| crystal | symmetry | method | electronic heat capacity coefficient [mJ/(mol K²)] |
|---|---|---|---|
| Ti2CrCo | P4/mmm | PBEsol+DMFT | 10.004 |
| CaNi2Ga2 | Fmmm | PBEsol+DMFT | 7.985 |